First-principles data

Formula	Symmetry	Case	Method	Remark	Result
WO(P₂O₇)	#12	interstitial O	r2SCAN+rVV10 with HSE06 band edges	-	double donor level (2+/1+) below Ec 3.17 eV; donor level (1+/0) above Ev 1.24 eV; donor level (1+/0) below Ec 2.36 eV; transition level (0/2−) above Ev 2.98 eV; transition level (0/2−) below Ec 0.61 eV
SnPtTe₄	#74	-	r2SCAN	-	cell volume per atom 31.9 Å³/atom
YCuIn₅	#123	-	PBEsol+SOC	-	calculated Eg 0.00 eV
MgCd₂Te₃	#9	-	r2SCAN+rVV10	-	mass density 5.12 g/cm^3; formation energy with respect to competing phases 2 meV/atom; cohesive energy (E_coh) 2.68 eV atom⁻¹
PrScTeO6	P-31c	-	r2SCAN	4f levels left out	ΔE_hull 18 meV/atom; mass density 5.43 g/cm^3; formation energy per atom including spin-orbit coupling -2.659 eV atom⁻¹
KZn₂AsH₂	#11	-	HSE06	-	calculated lowest direct bandgap 2.89 eV; calculated energy gap including spin-orbit interaction 2.71 eV
Tl4CdV5O15Cl	P4	-	r2SCAN	-	clamped-ion dielectric permittivity ε(∞) 4.14; ionic dielectric constant 15.4; refractive index n 2.04; birefringence magnitude 0.120; reflectance R (hν < Eg) 0.116; electronic polarizability volume 55.9 Å³ per formula unit
NiCo2CuAl4	R-3m	-	EAM (force field)	-	cell volume per atom 13.3 Å³/atom